Crystal & Symmetry & Case & Method & Remark & Magnetization M [μB per atom] & measured \\
\hline
Cr2GaC MAX phase & P63/mmc & - & LDA & - & 0.00 & - \\
MnAuZn$_6$ & #123 & spins alternating (001) planes & r2SCAN & - & 0.00 & - \\
Fe2(P2O7)Cl2 & C2 & - & r2SCAN & - & 0.00 & - \\
LaVI$_5$O$_{16}$ & #14 & - & PBEsol & - & 0.04 & - \\
FrGdZnS$_3$ & #63 & - & r2SCAN+rVV10 & - & 0.00 & - \\
KBiPdCl6 & P312 & - & r2SCAN+rVV10 & - & 0.00 & - \\
CsAlO(TeO$_3$) & #62 & - & r2SCAN & - & 0.00 & - \\
Ni2GaAs & Pmn21 & - & r2SCAN & - & 0.00 & - \\
Fe$_7$InN$_2$ & #225 & +1.5% biaxial strain in the (001) plane & HISS & doubtful & 1.80 & - \\
Rh$_4$Ni & #12 & - & AM05 & - & 0.13 & - \\
Th$_2$Fe$_{17}$ & #166 & - & r2SCAN & - & 2.23 & saturation moment per atom = 1.57 μB (Th2Zn17 type, 0 K) \\
Sc$_6$TaO$_{12}$ & #148 & - & r2SCAN & - & 0.05 & - \\